Computed values

Within HSE06 hybrid DFT, Ga3CuP2Se2 (space group #115) is found to have a theoretical band-gap energy of 1.57 eV.